r2SCAN shifted to the HSE06 gap run on Na4Pm3SmS8 (space group R-3m) (remark: 4f levels left out) finished: optical absorption edge at 1 μm⁻¹ (direct transitions only) = 3.71 eV, calculated blueshift of the absorption onset from the bandgap = 0.62 eV, optical absorption edge at 10 μm⁻¹ (direct transitions only) = 3.77 eV, α_direct at λ = 589 nm = 0.00 per μm, maximum theoretical PV efficiency for a 0.5-micrometer-thick absorber (direct absorption only) = 0.4 %
r2SCAN+U+rVV10 run on Rb₃Mn₂Cl₉ (space group C2/c, no. 15) finished: shortest Mn–Cl bond length = 2.27 Å, shortest Rb–Cl bond length = 3.34 Å
r2SCAN+rVV10 with HSE06 band edges run on ordered Hg₀.₂₅Zn₀.₇₅Se (space group Pmn2₁, no. 31), missing selenium atom, 2a site at x = 0, y = 0.16, z = 0.4, growth conditions giving the lowest defect formation energy (remark: further charges may be stable) finished: formation energy for E_F in the middle of the band gap = 1.86 eV
r2SCAN+U+rVV10 shifted to the HSE06 gap run on KMnNpCl₆ (space group P3̄1c, no. 163) finished: ordinary refractive index at 589 nm = 1.71, n (E ∥ c, λ = 589 nm) = 1.67
HSE06 run on SmOF (space group R3̄m, no. 166), samarium interstitial (remark: 4f levels left out) finished: (+3/+2) triple donor level above the valence band = 3.79 eV, (+3/+2) triple donor level below the conduction band = 2.45 eV, (+2/+1) double donor level above the valence band = 4.15 eV, (+2/+1) double donor level below the conduction band = 2.09 eV, (+1/0) donor level above the valence band = 5.14 eV, (+1/0) donor level below the conduction band = 1.10 eV
r2SCAN+rVV10 shifted to the HSE06 gap run on LiAuBr₄ (space group P2₁/c, no. 14) finished: refractive index along the b axis at 589 nm = 2.63, n (λ = 589 nm, E at 9° to c) = 2.97, refractive index nearly perpendicular to (100) at a wavelength of 589 nm = 3.30
r2SCAN run on amorphous Zr₆₆Ni₃₄ (remark: a learned potential made the glass; this method failed its lab check) finished: thermal conductivity at 300 K = 5.13 W/(m K), electronic part of the thermal conductivity (κ_el) at 300 K = 4.52 W/(m K), vibrational thermal conductivity κ_vib (300 K) = 0.61 W/(m K)
r2SCAN+rVV10 run on Ba2SnBiAs (space group P21/m) (remark: without LO-TO splitting) finished: highest Γ-point phonon frequency = 217 cm⁻¹
PET-MAD-S 1.6 (machine-learned potential) run on stannite Cu₂ZnGeS₄, shear strain of +4.5% between the [001] and [100] directions finished: strain energy = 5.042 meV/atom, shear stress component = 2.030 GPa
r2SCAN with hybrid band edges run on amorphous Ga0.8B0.2O0.91N0.39 on GaN (remark: a learned potential made the glass) finished: VBO (GaN relative to Ga₀.₈B₀.₂O₀.₉₁N₀.₃₉) = -0.153 eV
r2SCAN+rVV10 run on Pm-3m Cu3Au(110) on R-3m B6P(10-11) finished: shortest distance across the interface = 2.08 Å, interface dipole potential = -1.08 eV
r2SCAN run on Rb₂Li₂GeO₄ (space group P1̄, no. 2) finished: incompressibility = 48 GPa
r2SCAN run on LaP2 (space group P21/c) finished: Pugh ratio (K/G) = 1.68, longitudinal wave velocity = 5.24 km s⁻¹, transverse sound velocity = 3.02 km s⁻¹, mean sound velocity v_m = 3.35 km s⁻¹, Debye temperature = 351 K, minimal lattice thermal conductivity (k_min) = 0.78 W/(m K)
r2SCAN+rVV10 run on trigonal barium antimonate (101̄2)/cubic perovskite strontium manganite (100) interface finished: ideal work of separation (W_sep) = 1.77 J m-2, shortest distance across the interface = 1.92 Å, interface dipole potential = -0.74 eV
r2SCAN+rVV10 run on cubic hafnium nitride (100)/cubic bismuth orthosilicate (100) interface (remark: this method failed a lab check: work of separation) finished: ideal work of separation (W_sep) = 1.95 J m-2
r2SCAN+U run on Y2V2O7 (space group Fd-3m) finished: formation energy relative to the convex hull = 40 meV/atom, crystallographic density D_x = 5.20 g/cm^3
r2SCAN run on SrYSn6 (space group P4/mmm) finished: shear modulus = 24.8 GPa, Young's modulus (Y) = 64.5 GPa, Poisson ratio (ν) = 0.30, crystallographic density D_x = 6.82 g/cm^3, bulk modulus = 53.6 GPa, A^U = 0.45
r2SCAN run on Nb₂Cr₃Ru (space group P6₃/mmc, no. 194) finished: niobium 4d occupation number per atom = 4.1, band center ε_4d − E_F of occupied Nb states = -2.27 eV, chromium 3d occupation number per atom = 5.1, band center ε_3d − E_F of occupied Cr states = -2.12 eV, ruthenium 4d occupation number per atom = 7.3, band center ε_4d − E_F of occupied Ru states = -3.11 eV
r2SCAN run on InGa₄NAs₄ (space group Cm, no. 8), neutral missing arsenic atom (site 4 of 4), 30-atom host supercell finished: average outward displacement of the defect's nearest neighbors = -0.247 Å, maximum host-atom displacement = 0.545 Å
r2SCAN run on Pt₄SnSb₃ (space group Pmm2, no. 25) finished: Im ε_inter at ħω = 3 eV = 8.3, Im ε_inter at ħω = 5 eV = 8.8
r2SCAN+rVV10 run on CrNbS5 (space group P21/m), at 600 K (remark: metallic, and in good metals electrons carry most of the heat; the lattice part leaves out scattering by electrons, so may be too high) finished: κ_L along a in a single 100 nm grain = 1.0 W/(m K), lattice thermal conductivity along the b axis within a single 100 nm grain = 6.0 W/(m K), grain-interior phonon thermal conductivity parallel to c at 100 nm grain size = 2.0 W/(m K)
r2SCAN run on Ag₂HfTiO₅ (space group P1̄, no. 2) finished: crystallographic density D_x = 7.17 g/cm^3, decomposition energy (negative if stable) = 67 meV/atom, energy of cohesion = 5.80 eV atom⁻¹
r2SCAN run on Ba2CoCuN (space group P4/mmm) finished: optical absorption per unit volume of a small spherical particle in water between 400 and 700 nm = 20 μm²/μm³, optical absorption per unit volume of a small spherical particle in water between 700 and 1350 nm = 10 μm²/μm³
r2SCAN run on ScHfGa₄ (space group Immm, no. 71) finished: formation energy from the elements = -0.50 eV atom⁻¹